crystal, space group, case, functional, remark, result
GeS2, I-42d, +3% biaxial strain in the (001) plane, LDA, doubtful: it relaxed to a cell whose proportions differ from the given one's by over 8%, frequency of the lowest Γ-point optical mode (negative values denote imaginary frequencies) 91.17 cm-1
monoclinic BaMgB2O5, P21/c, -, r2SCAN, -, root-mean-square displacement of Ba along one axis at 298 K 0.091 Å; root-mean-square displacement of Mg along one axis at 298 K 0.088 Å; root-mean-square displacement of B along one axis at 298 K 0.087 Å; root-mean-square displacement of O along one axis at 298 K 0.103 Å
orthorhombic LaTiAsO2, Cmcm, p-type carriers, HSE06 + SOC, -, thermoelectric power at 900 K and a carrier density of 1e+18 cm⁻³ -2 μV K⁻¹; thermoelectric power at 900 K and a carrier density of 1e+19 cm⁻³ 25 μV K⁻¹; thermoelectric power at 900 K and a carrier density of 1e+20 cm⁻³ 92 μV K⁻¹
trigonal TlCaCrCl6, P-31c, -, HSE06, -, theoretical Eg (direct) 3.13 eV; theoretical band gap in the presence of spin-orbit coupling 3.08 eV
Sr8Ga2Sn, C2/m, -, r2SCAN, -, Sr 4d partial density of states at the Fermi level per eV per Sr atom 0.38; Ga 4s partial density of states at the Fermi level per eV per Ga atom 0.022; Ga 4p partial density of states at the Fermi level per eV per Ga atom 0.20; Sn 5s partial density of states at the Fermi level per eV per Sn atom 0.019; Sn 5p partial density of states at the Fermi level per eV per Sn atom 0.17
rhombohedral ZnAlAsSe, R3m, -1.5% biaxial strain in the (0001) plane, PBEsol+D3, -, theoretical band gap 1.45 eV
rhombohedral HfAg2Zn9, R-3m, -, r2SCAN, -, shear modulus of elasticity 36.1 GPa; elastic modulus (E) 97.2 GPa; lateral contraction ratio ν 0.34; density 8.98 g/cm3; bulk modulus 104 GPa; universal anisotropy index A^U 1.1
trigonal Ba4Nb2O9, P-3m1, n-type carriers, r2SCAN + SOC, -, peak relaxation-time-normalized power factor at 300 K 32 ×10¹⁰ W/(m K² s); peak relaxation-time-normalized power factor at 600 K 60 ×10¹⁰ W/(m K² s); peak relaxation-time-normalized power factor at 900 K 76 ×10¹⁰ W/(m K² s)
Ca6Ir7Al16, Fm-3m, -, r2SCAN, -, average QTAIM atomic volume of Ca 13.7 Å³; average QTAIM atomic volume of Ir 38.2 Å³; average QTAIM atomic volume of Al 8.8 Å³
CaAg2ZnF8, P-1, -, r2SCAN shifted to the HSE06 gap, -, RI (long-wavelength limit) 1.68; electronic contribution to the dielectric constant 2.83; n(589 nm) 1.77; Δn (long-wavelength limit) 0.239; double refraction for 589 nm light 0.347; Abbe no. 6.3
orthorhombic La3Pt2Zn2Ge4, Immm, -, r2SCAN, -, Zn 3d PDOS per atom integrated over occupied states 9.9; Zn 3d-band center vs. EF (occupied states) -7.69 eV; Ge 4s PDOS per atom integrated over occupied states 1.4; Ge 4s-band center vs. EF (occupied states) -8.83 eV; Ge 4p PDOS per atom integrated over occupied states 3.2; Ge 4p-band center vs. EF (occupied states) -2.88 eV
Sr2P2O7, C2/m, -, r2SCAN, -, minimum first-shell distance around P 1.517 Å; distance from phosphorus to the furthest atom in its first coordination sphere 1.607 Å
trigonal CaRhO6I, P312, -, PBEsol, doubtful, reciprocal of the direction-averaged inverse hole effective mass 2.263 m_0
ScPt6Al, P4/mmm, -, r2SCAN, -, wavelength of the dip in R(λ) 700 nm; reflectance at the dip minimum 53 %
Ni6Si2P, P-62m, -, r2SCAN, -, volume-normalised absorption cross-section of a small spherical particle in water over 400–700 nm 16 μm²/μm³; volume-normalised absorption cross-section of a small spherical particle in water over 700–1350 nm 3.2 μm²/μm³
trigonal NiPdCl6, P-31c, -, r2SCAN+U+rVV10, -, magnitude of the Cl quadrupole coupling constant 47.5 MHz; highest-frequency Cl NQR line 25.1 MHz
La6MnSb2, P-62m, -, r2SCAN+rVV10, "metallic, and in good metals electrons carry most of the heat", ratio of bulk to shear moduli (K/G) 1.86; speed of sound (longitudinal) 3.37 km/s; transverse sound velocity 1.89 km/s; average sound velocity 2.10 km/s; T_Debye 196 K; minimal lattice thermal conductivity (k_min) 0.39 W/m-K
hexagonal Y5CuPb3, P63/mcm, -, r2SCAN, -, Y 4d partial density of states at the Fermi level per eV per Y atom 1.00; Cu 3d partial density of states at the Fermi level per eV per Cu atom 0.082; Pb 6s partial density of states at the Fermi level per eV per Pb atom 0.012; Pb 6p partial density of states at the Fermi level per eV per Pb atom 0.12
monoclinic LaPd8P2, C2/m, -, r2SCAN, -, elastic stiffness constant C46 -8.3 GPa
Ge7AsF32, I-43m, -, optB86b-vdW, the magnetic order is undecided, max. atomic moment 0.15 Bohr magnetons; saturation magnetisation μ_0M_s 0.02 T
orthorhombic La8Co2In3, Pmn21, -, r2SCAN, -, average QTAIM atomic volume of La 27.9 Å³; average QTAIM atomic volume of Co 21.2 Å³; average QTAIM atomic volume of In 39.0 Å³
trigonal LaCuZnP2, P3m1, -, r2SCAN, without LO-TO splitting, highest phonon wavenumber at q = 0 (without LO–TO splitting) 331 cm-1
orthorhombic Y3NiGa2, Pnma, -, r2SCAN, -, Vzz(Ni) 7.68 ×10²¹ V/m²; EFG asymmetry parameter η at the Ni site 0.27; magnitude of the Ni quadrupole coupling constant 30.1 MHz; highest-frequency Ni NQR line 15.2 MHz
monoclinic CsRbCoBr4, P21/m, -, HSE06, -, theoretical band gap 4.21 eV